First-principles data

We ran r2SCAN meta-GGA on tetragonal CaLaNi$_4$Ge$_4$ (P4/mmm) (remark: metallic, and in good metals electrons carry most of the heat) and found that its ratio of bulk modulus to shear modulus is 2.45, its longitudinal sound velocity is 4.82 km s⁻¹, its transverse speed of sound is 2.48 km s⁻¹, its Debye velocity is 2.78 km s⁻¹, its Debye temperature T$_D$ is 323 K and its minimum lattice thermal conductivity κ$_{min}$ is 0.83 W/(m K).

We ran r2SCAN meta-GGA on MgRh6SiSb3 (P-6m2) (remark: metallic, and in good metals electrons carry most of the heat) and found that its ratio of bulk modulus to shear modulus is 4.91, its longitudinal sound velocity is 4.85 km s⁻¹, its transverse speed of sound is 1.94 km s⁻¹, its Debye velocity is 2.20 km s⁻¹, its Debye temperature T$_D$ is 256 K and its minimum lattice thermal conductivity κ$_{min}$ is 0.74 W/(m K).

When Ho5Mg24 (I-43m) is calculated with r2SCAN meta-GGA (remark: metallic, and in good metals electrons carry most of the heat), the ratio of bulk modulus to shear modulus is 1.76, the longitudinal sound velocity is 4.73 km s⁻¹, the transverse speed of sound is 2.69 km s⁻¹, the Debye velocity is 2.99 km s⁻¹, the Debye temperature T$_D$ is 307 K and the minimum lattice thermal conductivity κ$_{min}$ is 0.67 W/(m K).

We ran r2SCAN meta-GGA on ErFe6Ge6 (P6/mmm) (remark: metallic, and in good metals electrons carry most of the heat) and found that its ratio of bulk modulus to shear modulus is 1.55, its longitudinal sound velocity is 5.35 km s⁻¹, its transverse speed of sound is 3.15 km s⁻¹, its Debye velocity is 3.49 km s⁻¹, its Debye temperature T$_D$ is 429 K and its minimum lattice thermal conductivity κ$_{min}$ is 1.1 W/(m K).

We ran r2SCAN meta-GGA on CaN (C2/m) and found that its ratio of bulk modulus to shear modulus is 1.50, its longitudinal sound velocity is 6.42 km s⁻¹, its transverse speed of sound is 3.81 km s⁻¹, its Debye velocity is 4.22 km s⁻¹, its Debye temperature T$_D$ is 484 K and its minimum lattice thermal conductivity κ$_{min}$ is 1.2 W/(m K).

When tetragonal Sr$_2$Ni$_4$Ga$_3$Sn (P-4m2) is calculated with r2SCAN meta-GGA (remark: metallic, and in good metals electrons carry most of the heat), the ratio of bulk modulus to shear modulus is 2.72, the longitudinal sound velocity is 4.36 km s⁻¹, the transverse speed of sound is 2.16 km s⁻¹, the Debye velocity is 2.43 km s⁻¹, the Debye temperature T$_D$ is 274 K and the minimum lattice thermal conductivity κ$_{min}$ is 0.69 W/(m K).

When Fe2CoSi (Immm) is calculated with r2SCAN meta-GGA (remark: metallic, and in good metals electrons carry most of the heat), the ratio of bulk modulus to shear modulus is 1.98, the longitudinal sound velocity is 6.61 km s⁻¹, the transverse speed of sound is 3.63 km s⁻¹, the Debye velocity is 4.05 km s⁻¹, the Debye temperature T$_D$ is 540 K and the minimum lattice thermal conductivity κ$_{min}$ is 1.5 W/(m K).

We ran r2SCAN meta-GGA on Nd2NCl3 (Pbcn) and found that its ratio of bulk modulus to shear modulus is 2.31, its longitudinal sound velocity is 4.34 km s⁻¹, its transverse speed of sound is 2.27 km s⁻¹, its Debye velocity is 2.54 km s⁻¹, its Debye temperature T$_D$ is 262 K and its minimum lattice thermal conductivity κ$_{min}$ is 0.59 W/(m K).